{"compound": "orthorhombic Sb3AsS6", "space_group": "Pmc21, #26", "method": "r2SCAN and r2SCAN+rVV10", "remark": "signs depend on the cell's orientation", "electronic contribution to the electro-optic coefficient r51 [pm/V]": -2.54, "electronic contribution to the electro-optic coefficient r42 [pm/V]": 0.59, "electronic contribution to the electro-optic coefficient r23 [pm/V]": 0.39, "electronic contribution to the electro-optic coefficient r33 [pm/V]": 0.44, "electronic contribution to the electro-optic coefficient r13 [pm/V]": -1.34}
{"compound": "CaHBr(001) covered by HfC(100)", "method": "r2SCAN+rVV10", "minimum atom–atom distance between film and substrate [Å]": 3.47, "interfacial dipole energy [eV]": 0.38}
{"compound": "orthorhombic ZrRuSi2", "space_group": "Cmcm, #63", "system": "(021) surface", "method": "DFT-r2SCAN", "specific surface energy [J/m²]": 1.6}
{"compound": "orthorhombic Mn2B2Si", "space_group": "Cmmm, #65", "system": "-2.4% biaxial strain in the (001) plane, other dimensions held", "method": "DFT-HSE06", "calculated VBM–CBM gap [eV]": 0.0}